Crystal & Symmetry & System & Method & Result \\
\hline
Ca$_{2}$MnZn$_{3}$Ge$_{4}$ & P$\bar{4}$m2, #115 & - & r2SCAN & largest spin magnetic moment in an atom-centered sphere 3.83 μ_B \\
Ni$_{7}$AlSi$_{2}$ & I4/mmm, #139 & - & r2SCAN & real part of the dielectric function at 633 nm -9.7; imaginary relative permittivity (2nk) at 633 nm 18 \\
C$_{18}$H$_{14}$CuN$_{8}$ & P$\bar{1}$, #2 & - & r2SCAN+rVV10 & effective hole mass parallel to b 6.0 m0 \\
La$_{6}$SnAs$_{4}$ & Cmcm, #63 & - & r2SCAN+rVV10 & DOS at the Fermi level (SOC included) 0.33 per eV per atom \\
Ca3Ga2N4 & C2/m & - & r2SCAN & formation energy -0.92 eV/atom \\
Ti3FeNi2 & P4/mmm & - & r2SCAN+SOC & spin part of the magnetisation 0.11 T \\
UCrC$_{2}$ & Pnma, #62 & (110) slab & r2SCAN & γ$_{surf}$ 2.07 J/m2 \\
SrSnF$_{6}$ & Fm$\bar{3}$m, #225 & Va$_{F}$ center, in the growth limit that most favours this defect & r2SCAN with HSE06 band edges & defect formation energy ΔH$_{D}$,q (q = +1, E$_{F}$ = E$_{V}$) -3.27 eV; defect formation energy ΔH$_{D}$,q (q = 0, E$_{F}$ = E$_{V}$) 1.90 eV; defect formation energy ΔH$_{D}$,q (q = -1, E$_{F}$ = E$_{V}$) 8.22 eV \\
RbCdBiF$_{6}$ & P312, #149 & - & PET-MAD-S 1.6 (machine-learned potential) & formation energy -2.62 eV/atom \\
Sr$_{2}$Ga$_{3}$Si & P$\bar{6}$m2, #187 & - & r2SCAN & V/N 24.8 A^3/atom \\
MgBe$_{2}$Se$_{3}$ & Cc, #9 & 600 K & r2SCAN & frequency ω at which the normalized cumulative κ$_{L}$ of 100 nm grains reaches 50% 75 1/cm; frequency ω at which the normalized cumulative κ$_{L}$ of 100 nm grains reaches 90% 157 1/cm \\
Cs2KFeCl6 & Fm-3m & - & r2SCAN+U+rVV10 shifted to the HSE06 gap & long-wavelength refractive index 1.74; ε$_{∞}$ 3.04; refractive index at a wavelength of 589 nm 1.80; Abbe coefficient 17; direct optical absorption onset E$_{onset}$ at 1 μm⁻¹ 3.52 eV; theoretical absorption onset energy minus bandgap 0.18 eV \\